Computed values

1. amorphous 82.2TiO2·11.1Nb2O5·6.7SiO2: r2SCAN+rVV10 (remark: a learned potential made the glass) electronic dielectric constant 5.19, zero-frequency dielectric constant 26.3
2. amorphous La41Ti32Hf27 oxide: r2SCAN+rVV10 (remark: a learned potential made the glass) electronic dielectric constant 4.43, zero-frequency dielectric constant 24.1
3. amorphous Si7Sb32Te61: r2SCAN+rVV10 (remark: a learned potential made the glass) electronic dielectric constant 18.6, zero-frequency dielectric constant 46.0
4. amorphous 50Ta2O5·26Bi2O3·24Nb2O5: r2SCAN+rVV10 (remark: a learned potential made the glass) electronic dielectric constant 4.51, zero-frequency dielectric constant 24.3
5. amorphous Si33As9Te58: r2SCAN+rVV10 (remark: a learned potential made the glass) electronic dielectric constant 8.93, zero-frequency dielectric constant 13.4
6. amorphous 22Al2O3·42.5SiO2·19.7K2O·15.7B2O3: r2SCAN+rVV10 (remark: a learned potential made the glass) electronic dielectric constant 2.26, zero-frequency dielectric constant 6.16
7. amorphous Al39Sn32Zn29 oxide: r2SCAN+rVV10 (remark: a learned potential made the glass) electronic dielectric constant 3.56, zero-frequency dielectric constant 11.5
8. amorphous 64SiO2·23ZnO·13ZrO2: r2SCAN+rVV10 (remark: a learned potential made the glass) electronic dielectric constant 2.71, zero-frequency dielectric constant 6.62
9. amorphous Si0.53Y0.24Zr0.23O1.144N0.49: r2SCAN+rVV10 (remark: a learned potential made the glass) electronic dielectric constant 3.86, zero-frequency dielectric constant 13.1
10. amorphous Si89Zr11 oxynitride with 76% N: r2SCAN+rVV10 (remark: a learned potential made the glass) electronic dielectric constant 4.11, zero-frequency dielectric constant 9.88
11. amorphous Si84B16 oxynitride with 83% N: r2SCAN+rVV10 (remark: a learned potential made the glass) electronic dielectric constant 3.80, zero-frequency dielectric constant 7.61
12. amorphous Hf0.36Al0.35Zr0.29O0.951N0.583: r2SCAN+rVV10 (remark: a learned potential made the glass) electronic dielectric constant 5.08, zero-frequency dielectric constant 20.5